{"formula": "V6Mo2Mn", "sg": "C2/m", "xc": "r²SCAN", "volume [A^3/atom]": 13.5}